First-principles data

kesterite Cu2MgSnSe4, N(Se) defect, in the growth that favours it most by r2SCAN with HSE06 band edges -> defect formation energy E^f for a mid-gap Fermi level 2.71 eV
triclinic Pb2B2O5 [P1, no. 1], V(O) defect, site 1a at 0.9 0.43 0.41, in the growth that favours it most by r2SCAN with HSE06 band edges (remark: further charges may be stable) -> defect formation energy E^f for a mid-gap Fermi level 0.14 eV